1. cubic Ba₂FeInO₆ (space group Fm3̄m, No. 225): TASK (remark: not the ground state) total spin moment 3.11 μB/formula unit
2. TlCoF6 (space group R-3): PBEsol+SOC (remark: another spin order may be lower) total spin moment 3.98 μB/formula unit
3. Mn3Co2PtCu2 (space group Fmm2): r2SCAN (remark: doubtful: it relaxed to a cell whose proportions differ from the given one's by over 8%) total spin moment 0.00 μB/formula unit
4. Ba3TeO4Br2 (space group Amm2): r2SCAN+rVV10 total spin moment 0.00 μB/formula unit